Computed values

- NiCu₃O₆ in Cmmm: PBEsol+SOC magnetization M 0.1 μB per atom
- Si₇P₈ in C2/m: HSEsol magnetization M 0.0 μB per atom
- MnV(PO₄)₂(OH)₂ in P1̄: r2SCAN+U magnetization M 0.2 μB per atom
- magnesium telluride in R3m: HSE06+D3 magnetization M 0.0 μB per atom